Simulation summary

HSE06 hybrid DFT predicts that C28H22N8O6 [No. 2] has a theoretical band gap of 3.98 eV.
r2SCAN+rVV10 predicts that ScSe(100)/Sr2In2O5(100) has a shortest distance across of 1.82 Å and an interface dipole of 0.202 eV.
r2SCAN meta-GGA predicts that Al5Si2Y4 [No. 10] has a mean Bader basin volume (Y) of 17.0 Å³, a mean Bader basin volume (Al) of 23.2 Å³ and a mean Bader basin volume (Si) of 26.8 Å³.
MACE-MPA-0+D3(BJ) (machine-learned potential) predicts that a free-standing 2D crystal of P2S3 [No. 31] (4-layer stack) has a cleavage energy of 0.17 J/m².
HSE06 + SOC predicts that SrSnP [P4/nmm] has a undoped Seebeck coefficient (a, 300 K) of -2 μV/K, a undoped Seebeck coefficient (a, 900 K) of -9 μV/K, a undoped Seebeck coefficient (c, 300 K) of 5 μV/K, a undoped Seebeck coefficient (c, 600 K) of 9 μV/K and a undoped Seebeck coefficient (c, 900 K) of 16 μV/K.
MS-B86bl gives AsNbO4 [No. 2] a hole mass (harmonic mean over directions) of 1.704 m_e.
r2SCAN meta-GGA predicts that the (100) surface of Ir3Ga3Ge4 [Im-3m] has a work function of 4.44 eV.
r2SCAN+U predicts that AlGa2O6V [No. 15] has a rms displacement along one axis at 298 K (Ga) of 0.062 Å, a rms displacement along one axis at 298 K (Al) of 0.061 Å, a rms displacement along one axis at 298 K (V) of 0.058 Å and a rms displacement along one axis at 298 K (O) of 0.069 Å.
r2SCAN + SOC predicts that n-type conduction in C4H14Li2O12P4 [No. 15] has a Seebeck coefficient at 600 K (doping 1e+18 per cm³) of -543 μV/K, a Seebeck coefficient at 600 K (doping 1e+19 per cm³) of -346 μV/K, a Seebeck coefficient at 600 K (doping 1e+20 per cm³) of -163 μV/K and a Seebeck coefficient at 600 K (doping 1e+21 per cm³) of -36 μV/K.
r2SCAN meta-GGA gives K5O6Os [No. 12] a volume of 16.5 Å³ per atom.
r2SCAN+rVV10 predicts that Sn2Te3 [No. 166] has a density of 6.50 g/cm³, an energy above competing phases of 0 meV/atom, a cohesive energy of 3.12 eV/atom and a states at Fermi level of 0.45 per eV per atom.
r2SCAN+D3(BJ) predicts that 1T-NbSe2 (remark: without LO-TO splitting) has a highest zone-center phonon of 311 cm⁻¹.